First-principles data

crystal & space group & method & result \\
\hline
2H-AgGaO$_{2}$ & - & PBE+D3(BJ) & conventional cell volume 98.67 Å³; number of atoms in the cell 8; volume per atom 12.33 Å³ \\
ruthenium silicide RuSi & Pnma & r2SCAN+rVV10 & conventional cell volume (Z = 4) 106.7 Å³ \\
Hf3Si3N8 & R-3m & GGA-PBEsol & conventional cell volume (hexagonal axes, Z = 3) 450.4 Å³ \\
hafnium palladium silicide Hf$_{2}$PdSi$_{2}$ & Immm & r2SCAN meta-GGA & conventional cell volume 164.8 Å³; number of formula units Z 2 \\
yttrium nickel zinc germanide Y$_{2}$Ni$_{4}$ZnGe$_{3}$ & P-4m2 & r2SCAN meta-GGA & conventional cell volume 157.0 Å³; number of atoms in the cell 10; volume per atom 15.70 Å³ \\
thallium manganese gallium oxide Tl$_{2}$MnGaO$_{6}$ & P1 & r2SCAN meta-GGA & conventional cell volume 115.5 Å³; number of formula units Z 1 \\
Ta2Fe3Co & P63/mmc & EAM (force field) & conventional cell volume 156.3 Å³; number of atoms in the cell 12 \\
Hg2TeSe & P-4m2 & GGA-PBE & conventional cell volume 135.4 Å³; number of atoms in the cell 4 \\
AgCu2Sn & P21/m & GGA-PBE & conventional cell volume (Z = 2) 130.2 Å³ \\
CmTaO$_{4}$ & C2/c & r2SCAN meta-GGA & conventional cell volume 314.6 Å³; number of atoms in the cell 24 \\
calcium zinc oxide CaZnO$_{2}$ & C2/m & MACE-MPA-0 (machine-learned potential) & conventional cell volume (Z = 6) 294.0 Å³ \\
molybdenum technetium silicide MoTc$_{2}$Si & P4/mmm & r2SCAN meta-GGA & conventional cell volume 55.56 Å³; number of formula units Z 1 \\
scandium indium gallium oxide ScInGa$_{2}$O$_{6}$ & R3 & GGA-PBEsol & conventional cell volume (hexagonal axes, Z = 3) 323.8 Å³ \\
Ga$_{4}$PAsSb$_{2}$ & Pmm2 & HSE06 hybrid DFT & conventional cell volume 201.0 Å³; number of atoms in the cell 8 \\
Y-Mg-Pt-Al compound Y$_{3}$Mg$_{3}$Pt$_{2}$Al & P-62m & r2SCAN meta-GGA & conventional cell volume 197.8 Å³; number of atoms in the cell 9; volume per atom 21.98 Å³ \\
Dy2Mn3Si5 & P4/mnc & r2SCAN meta-GGA & conventional cell volume 617.6 Å³; number of formula units Z 4; volume per atom 15.44 Å³ \\
gamma-Ga & - & r2SCAN meta-GGA & conventional cell volume (40 atoms) 730.0 Å³ \\
MgHfSi$_{2}$O$_{7}$ & Imma & r2SCAN meta-GGA & conventional cell volume (Z = 4) 397.8 Å³; volume per atom 9.040 Å³ \\
GeSe2 & I41/amd & HSE06 hybrid DFT & conventional cell volume (Z = 4) 256.1 Å³; volume per atom 21.34 Å³ \\
magnesium copper arsenide Mg$_{3}$Cu$_{3}$As$_{4}$ & P-43m & PET-OMAD-S (machine-learned potential) & conventional cell volume 195.9 Å³; number of formula units Z 1; volume per atom 19.59 Å³ \\
Ti3WRu2 & P4/mmm & PET-OMAD-S (machine-learned potential) & conventional cell volume (Z = 1) 87.38 Å³ \\
W$_{2}$VS$_{3}$Se$_{3}$ & Cm & r2SCAN+D3(BJ) & conventional cell volume 339.4 Å³; number of atoms in the cell 18 \\
cubic SbRb3 & Fm-3m & SCAN & conventional cell volume (Z = 4) 683.2 Å³; volume per atom 42.70 Å³ \\
scandium tin germanide Sc$_{2}$SnGe & Cmcm & r2SCAN meta-GGA & conventional cell volume (16 atoms) 339.4 Å³; volume per atom 21.21 Å³ \\